r2SCAN gives MgCd2Te3 (space group P3m1) (remark: without LO-TO splitting) a highest zone-center phonon of 274 cm⁻¹.
PET-OMAD-S (machine-learned potential) gives Pt3Cd2Cu (space group P-3m1) (remark: without LO-TO splitting) a highest zone-center phonon of 235 cm⁻¹.
r²SCAN+U gives Cu2MnF8 (space group I-42m) (remark: has imaginary modes; without LO-TO splitting) a highest zone-center phonon of 475 cm⁻¹.
PBEsol gives tetragonal TlSe (remark: without LO-TO splitting) a highest zone-center phonon of 191 cm⁻¹.